Computed values

[DFT-PBEsol] Al2PAs (space group R3m): cell volume V (hexagonal axes, 12 atoms) = 259.9 Å³, volume per atom = 21.66 Å³